First-principles data

r2SCAN+rVV10 run on SrBiCuOSe2 (P21/m) finished: total magnetic moment = 0.00 μB per formula unit
r2SCAN+D3(BJ) run on trigonal HfVZr3S10 (P3m1, #156) (remark: another spin order may be lower) finished: magnetic moment = 1.00 μB/formula unit